Calculated properties

[r2SCAN+rVV10] Ca5Al2Bi6 (Pbam): mean Bader basin volume (Ca) = 15.4 Å³, mean Bader basin volume (Al) = 14.9 Å³, mean Bader basin volume (Bi) = 48.3 Å³